First-principles data

Sc5TaRu6 [Cmmm]
functional: r2SCAN
electrons per atom (filled shells, Sc 3d): 1.8
band centre from the Fermi level (filled shells, Sc 3d): -1.86 eV
electrons per atom (filled shells, Ta 5d): 3.7
band centre from the Fermi level (filled shells, Ta 5d): -2.70 eV
electrons per atom (filled shells, Ru 4d): 7.5
band centre from the Fermi level (filled shells, Ru 4d): -1.88 eV

C24H22Na2O12P4 [#2]
functional: r2SCAN+rVV10
electrons per atom (filled shells, O 2p): 5.0
band centre from the valence band top (filled shells, O 2p): -3.62 eV

KSr2SbBr8 [P2/m]
functional: r2SCAN+rVV10
electrons per atom (filled shells, K 3p): 6.0
band centre from the valence band top (filled shells, K 3p): -11.96 eV
electrons per atom (filled shells, Sb 5s): 2.0
band centre from the valence band top (filled shells, Sb 5s): -7.48 eV
electrons per atom (filled shells, Sb 5p): 2.1
electrons per atom (filled shells, Br 4p): 5.6

cerium palladium chloride CePdCl6 [#2]
functional: r2SCAN+rVV10
electrons per atom (filled shells, Ce 5d): 1.9
electrons per atom (filled shells, Ce 4f): 1.0
band centre from the valence band top (filled shells, Ce 4f): -1.41 eV
electrons per atom (filled shells, Pd 4d): 8.7
band centre from the valence band top (filled shells, Pd 4d): -1.92 eV
electrons per atom (filled shells, Cl 3p): 5.3

CuCoMnSe3 [P21/m]
functional: r2SCAN+rVV10
electrons per atom (filled shells, Cu 3d): 9.6
band centre from the Fermi level (filled shells, Cu 3d): -2.69 eV
electrons per atom (filled shells, Co 3d): 7.6
band centre from the Fermi level (filled shells, Co 3d): -2.90 eV
electrons per atom (filled shells, Mn 3d): 5.4
band centre from the Fermi level (filled shells, Mn 3d): -3.08 eV

strontium thorium sulfide Sr2ThS4 [#55]
functional: r2SCAN+rVV10
electrons per atom (filled shells, Th 6d): 2.2
electrons per atom (filled shells, Th 5f): 0.7
band centre from the valence band top (filled shells, Th 5f): -0.90 eV
electrons per atom (filled shells, S 3p): 5.1
band centre from the valence band top (filled shells, S 3p): -1.39 eV

cesium mercury cadmium bromide Cs3HgCd2Br9 [#164]
functional: r2SCAN+rVV10
electrons per atom (filled shells, Br 4p): 5.7
band centre from the valence band top (filled shells, Br 4p): -1.40 eV

BaMg2Zn9 [R-3m]
functional: r2SCAN
electrons per atom (filled shells, Ba 5p): 6.0
band centre from the Fermi level (filled shells, Ba 5p): -13.55 eV
electrons per atom (filled shells, Zn 3d): 10
band centre from the Fermi level (filled shells, Zn 3d): -7.76 eV

C9H14N2O2 [#2]
functional: r2SCAN+rVV10
electrons per atom (filled shells, C 2p): 2.7
band centre from the valence band top (filled shells, C 2p): -4.44 eV
electrons per atom (filled shells, H 1s): 0.7
band centre from the valence band top (filled shells, H 1s): -4.78 eV
electrons per atom (filled shells, O 2p): 4.7
band centre from the valence band top (filled shells, O 2p): -2.85 eV

Mg4AgAl intermetallic [#97]
functional: r2SCAN
electrons per atom (filled shells, Ag 4d): 9.8
band centre from the Fermi level (filled shells, Ag 4d): -5.82 eV
electrons per atom (filled shells, Al 3p): 3.6
band centre from the Fermi level (filled shells, Al 3p): -2.82 eV

Au2In2Bi intermetallic [#36]
functional: r2SCAN
electrons per atom (filled shells, Bi 6s): 1.9
band centre from the Fermi level (filled shells, Bi 6s): -10.91 eV
electrons per atom (filled shells, Bi 6p): 3.0
band centre from the Fermi level (filled shells, Bi 6p): -3.18 eV

praseodymium promethium nitride PrPm5N6 [#12]
functional: r2SCAN
electrons per atom (filled shells, Pr 5d): 1.5
band centre from the valence band top (filled shells, Pr 5d): -1.78 eV
electrons per atom (filled shells, Pm 5d): 1.5
band centre from the valence band top (filled shells, Pm 5d): -1.76 eV
electrons per atom (filled shells, N 2p): 4.1
band centre from the valence band top (filled shells, N 2p): -1.55 eV

SmCo(SeO3)2Cl [#2]
functional: r2SCAN+U
electrons per atom (filled shells, Sm 5d): 1.1
band centre from the valence band top (filled shells, Sm 5d): -3.46 eV
electrons per atom (filled shells, Co 3d): 7.2
band centre from the valence band top (filled shells, Co 3d): -2.45 eV
electrons per atom (filled shells, Se 4p): 2.1
band centre from the valence band top (filled shells, Se 4p): -5.02 eV

Ba3SrAg intermetallic [#8]
functional: r2SCAN
electrons per atom (filled shells, Ba 5p): 6.0
band centre from the Fermi level (filled shells, Ba 5p): -14.60 eV
electrons per atom (filled shells, Ag 4d): 9.9
band centre from the Fermi level (filled shells, Ag 4d): -4.84 eV

La4RhGa12 [Im-3m]
functional: r2SCAN
electrons per atom (filled shells, Ga 4s): 1.1
band centre from the Fermi level (filled shells, Ga 4s): -5.83 eV
electrons per atom (filled shells, Ga 4p): 1.9
band centre from the Fermi level (filled shells, Ga 4p): -2.87 eV

Zn2Ga6Sn intermetallic [#123]
functional: r2SCAN
electrons per atom (filled shells, Sn 5s): 1.8
band centre from the Fermi level (filled shells, Sn 5s): -6.64 eV
electrons per atom (filled shells, Sn 5p): 2.7
band centre from the Fermi level (filled shells, Sn 5p): -3.05 eV

Ti2ON2 [#1]
functional: r2SCAN
electrons per atom (filled shells, Ti 3d): 2.1
band centre from the valence band top (filled shells, Ti 3d): -3.24 eV
electrons per atom (filled shells, O 2p): 4.9
band centre from the valence band top (filled shells, O 2p): -4.02 eV
electrons per atom (filled shells, N 2p): 4.1
band centre from the valence band top (filled shells, N 2p): -2.50 eV

cesium cerium fluoride CsCeF5 [#71]
functional: r2SCAN
electrons per atom (filled shells, Cs 5p): 6.0
band centre from the valence band top (filled shells, Cs 5p): -4.00 eV
electrons per atom (filled shells, Ce 5d): 1.1
band centre from the valence band top (filled shells, Ce 5d): -1.85 eV
electrons per atom (filled shells, Ce 4f): 0.8
band centre from the valence band top (filled shells, Ce 4f): -0.81 eV

iridium palladium germanide Ir3PdGe4 [#6]
functional: r2SCAN
electrons per atom (filled shells, Ir 5d): 8.1
band centre from the Fermi level (filled shells, Ir 5d): -2.99 eV
electrons per atom (filled shells, Pd 4d): 9.2
band centre from the Fermi level (filled shells, Pd 4d): -3.64 eV
electrons per atom (filled shells, Ge 4s): 1.4
band centre from the Fermi level (filled shells, Ge 4s): -9.20 eV

C19H13IN2O2 [P21]
functional: r2SCAN+rVV10
electrons per atom (filled shells, N 2p): 3.4
band centre from the valence band top (filled shells, N 2p): -4.85 eV
electrons per atom (filled shells, I 5p): 4.9
band centre from the valence band top (filled shells, I 5p): -1.59 eV

LiCe2Ir4Si3 [P-4m2]
functional: r2SCAN
electrons per atom (filled shells, Si 3p): 2.8
band centre from the Fermi level (filled shells, Si 3p): -4.02 eV

ordered RuGa0.2Al0.8 [#123]
functional: r2SCAN
electrons per atom (filled shells, Al 3p): 2.0
band centre from the Fermi level (filled shells, Al 3p): -3.70 eV

calcium indium tantalum oxide Ca2InTaO6 [#12]
functional: r2SCAN
electrons per atom (filled shells, In 5s): 0.5
band centre from the valence band top (filled shells, In 5s): -5.17 eV
electrons per atom (filled shells, In 5p): 0.7
band centre from the valence band top (filled shells, In 5p): -3.21 eV
electrons per atom (filled shells, Ta 5d): 2.4
band centre from the valence band top (filled shells, Ta 5d): -3.29 eV

strontium bismuth scandium oxide Sr2BiScO6 [#14]
functional: r2SCAN
electrons per atom (filled shells, O 2p): 5.1
band centre from the valence band top (filled shells, O 2p): -1.39 eV

Rb3Ce(AsO4)2 [#164]
functional: r2SCAN+U
electrons per atom (filled shells, Rb 4p): 6.0
band centre from the valence band top (filled shells, Rb 4p): -11.33 eV
electrons per atom (filled shells, Ce 5d): 1.2
band centre from the valence band top (filled shells, Ce 5d): -5.53 eV
electrons per atom (filled shells, Ce 4f): 1.2
band centre from the valence band top (filled shells, Ce 4f): -0.35 eV

silver aluminum titanium sulfide Ag2AlTi2S6 [#12]
functional: r2SCAN
electrons per atom (filled shells, Ag 4d): 9.8
band centre from the valence band top (filled shells, Ag 4d): -3.84 eV
electrons per atom (filled shells, Al 3p): 1.7
electrons per atom (filled shells, Ti 3d): 2.6
band centre from the valence band top (filled shells, Ti 3d): -3.02 eV
electrons per atom (filled shells, S 3p): 4.7

BaYGe4N7 [#186]
functional: r2SCAN
electrons per atom (filled shells, Ge 4p): 1.2
band centre from the valence band top (filled shells, Ge 4p): -4.29 eV
electrons per atom (filled shells, N 2p): 4.3
band centre from the valence band top (filled shells, N 2p): -2.70 eV

lanthanum nickel gold germanide LaNiAuGe2 [#129]
functional: r2SCAN
electrons per atom (filled shells, La 5d): 2.3
band centre from the Fermi level (filled shells, La 5d): -2.82 eV
electrons per atom (filled shells, La 4f): 0.2
band centre from the Fermi level (filled shells, La 4f): -1.96 eV
electrons per atom (filled shells, Ni 3d): 8.8
band centre from the Fermi level (filled shells, Ni 3d): -2.19 eV

Rb2HgI2Cl2 [#11]
functional: r2SCAN+rVV10
electrons per atom (filled shells, Cl 3p): 5.7
band centre from the valence band top (filled shells, Cl 3p): -1.46 eV

cesium palladium iridium oxide Cs2PdIrO6 [#164]
functional: r2SCAN
electrons per atom (filled shells, O 2p): 4.8
band centre from the valence band top (filled shells, O 2p): -2.87 eV

Hf2TiNi2Pd2P4 [#6]
functional: r2SCAN
electrons per atom (filled shells, Hf 5d): 3.1
band centre from the Fermi level (filled shells, Hf 5d): -3.64 eV
electrons per atom (filled shells, Ti 3d): 2.9
band centre from the Fermi level (filled shells, Ti 3d): -2.43 eV
electrons per atom (filled shells, Ni 3d): 8.9
band centre from the Fermi level (filled shells, Ni 3d): -2.68 eV

CeRu3B2 [P6/mmm]
functional: r2SCAN
electrons per atom (filled shells, B 2p): 2.3
band centre from the Fermi level (filled shells, B 2p): -3.75 eV